Crystal, Symmetry, Method, Result
Y2Co2Si2C, C2/m, DFT (r2SCAN), mean Bader basin volume (Y) 14.5 Å³; mean Bader basin volume (Co) 13.6 Å³; mean Bader basin volume (Si) 18.9 Å³; mean Bader basin volume (C) 12.8 Å³
Sc-Pd-Cd compound Sc3Pd4Cd, R-3m, DFT (r2SCAN), mean Bader basin volume (Sc) 10.6 Å³; mean Bader basin volume (Pd) 22.6 Å³; mean Bader basin volume (Cd) 18.0 Å³
HfNb2C2 (hafnium niobium carbide), Immm, DFT (r2SCAN), mean Bader basin volume (Hf) 14.3 Å³; mean Bader basin volume (Nb) 15.0 Å³; mean Bader basin volume (C) 12.6 Å³
Ni-Cu-Al compound Ni3CuAl4, P4/mmm, DFT (r2SCAN), mean Bader basin volume (Ni) 18.0 Å³; mean Bader basin volume (Cu) 17.3 Å³; mean Bader basin volume (Al) 6.2 Å³
Y-Ni-Al compound Y3Ni7Al2, R-3m, DFT (r2SCAN), mean Bader basin volume (Y) 14.8 Å³; mean Bader basin volume (Ni) 16.9 Å³; mean Bader basin volume (Al) 7.9 Å³
Ta-Pd-Cu compound TaPd6Cu5, Cmmm, DFT (r2SCAN), mean Bader basin volume (Ta) 12.4 Å³; mean Bader basin volume (Pd) 15.9 Å³; mean Bader basin volume (Cu) 11.4 Å³
Y-Ga-Sn compound Y4GaSn, C2/c, DFT (r2SCAN), mean Bader basin volume (Y) 23.0 Å³; mean Bader basin volume (Ga) 33.5 Å³; mean Bader basin volume (Sn) 45.9 Å³
Sr2CoRhO5 (strontium cobalt rhodium oxide), Cmc2_1, r²SCAN+U, mean Bader basin volume (Sr) 15.4 Å³; mean Bader basin volume (Co) 9.1 Å³; mean Bader basin volume (Rh) 12.6 Å³; mean Bader basin volume (O) 12.6 Å³